DFT results

Crystal & Space group & Theory & Result \\
\hline
PrOs$_{4}$B$_{4}$ & P4$_{2}$/n, no. 86 & r²SCAN & volume of the unit cell (Z = 2) 230.9 Å³ \\
CdAl$_{5}$ & P2/m, no. 10 & PET-OMAD-S (machine-learned potential) & unit cell volume (6 atoms) 103.4 Å³; volume per atom 17.23 Å³ \\
In$_{2}$Ga$_{4}$As$_{3}$P$_{3}$ & Cm, no. 8 & LDA & unit-cell volume 548.3 Å³; number of atoms in the cell 24 \\
LiCuO & Cmcm, no. 63 & SevenNet-0 (machine-learned potential) & unit-cell volume (Z = 4) 161.3 Å³ \\